First-principles data

Formula  Space group  Method  Remark  Energy of mixing from Mo2P and Mo2C in the I4/mcm structure [meV/atom]
C3 Mo8 P1  P422, tetragonal  mBEEF  doubtful: it includes the strain energy of another functional's geometry  49.38